Calculated properties

PaZrCo2 (Amm2) by DFT (r2SCAN) → total magnetic moment per formula unit 0.00 μB